According to MACE-MPA-0 (machine-learned potential), Hf2Au2In [P4_2/mnm] has a cell volume V of 406.3 Å³ and a number of formula units Z of 4.

According to r²SCAN, Y3Pt4Al7 [Immm] has a cell volume V (Z = 2) of 514.6 Å³ and a volume per atom of 18.38 Å³.

According to PET-OMat-S (machine-learned potential), PbCu2O3 [Cmmm] has a cell volume V of 168.5 Å³, a number of atoms in the cell of 12 and a volume per atom of 14.04 Å³.

According to GGA-PBE, LiCoGe [P4/nmm] has a cell volume V of 89.16 Å³ and a number of atoms in the cell of 6.

At the PET-MAD-S 1.6 (machine-learned potential) level, Rh3Pt [I4/mmm] shows a cell volume V (Z = 2) of 113.2 Å³.

According to DFT-LDA, In2YAlN4 [C2] has a cell volume V of 228.4 Å³ and a number of atoms in the cell of 16.

According to HSE, C14 HfAl2 [P6_3/mmc] has a cell volume V of 205.1 Å³, a number of formula units Z of 4 and a volume per atom of 17.09 Å³.

At the MACE-MPA-0 (machine-learned potential) level, NaSr2AcSe4 [P2/m] shows a cell volume V of 248.2 Å³, a number of atoms in the cell of 8 and a volume per atom of 31.03 Å³.

At the GGA-PBEsol level, B2 TiZn shows a cell volume V of 29.70 Å³ and a number of atoms in the cell of 2.

According to GGA-PBEsol, CaIrPd [Imma] has a cell volume V (12 atoms) of 214.0 Å³.

According to r2SCANh, Ni4In7SnO16 [P2/m] has a cell volume V (Z = 1) of 347.2 Å³.

According to GGA-PBEsol, tetragonal perovskite SnTiO3 has a cell volume V of 64.62 Å³, a number of formula units Z of 1 and a volume per atom of 12.92 Å³.

At the r2SCAN+rVV10 level, U8VMo2Tc [Imm2] shows a cell volume V (Z = 2) of 418.6 Å³ and a volume per atom of 17.44 Å³.

According to HSE12s+SOC, hexagonal WO3 [P6/mmm] has a cell volume V of 174.6 Å³ and a number of formula units Z of 3.

At the GGA-PBEsol level, Cd3Sb2 [Pn-3m] shows a cell volume V of 301.7 Å³ and a number of formula units Z of 2.

At the GGA-PBEsol level, Ti3O [P312] shows a cell volume V of 317.1 Å³, a number of atoms in the cell of 24 and a volume per atom of 13.21 Å³.